Calculated properties

1. Sn4CuLa2 (Amm2): DFT (r2SCAN) shear modulus 37.6 GPa, Young's modulus 94.2 GPa, Poisson ratio 0.25, density 7.20 g/cm³, hydrostatic bulk modulus 62.9 GPa, universal anisotropy index 0.38
2. Ga3CoMg2 (Cmcm): DFT (r2SCAN) shear modulus 46.2 GPa, Young's modulus 117 GPa, Poisson ratio 0.26, density 5.60 g/cm³, hydrostatic bulk modulus 81.1 GPa, universal anisotropy index 0.61
3. Ga3Co2Mn3Hf4 (C2/m): DFT (r2SCAN) shear modulus 88 GPa, Young's modulus 210 GPa
4. potassium telluride (Fm-3m): r2SCAN+rVV10 shear modulus 7 GPa, Young's modulus 18 GPa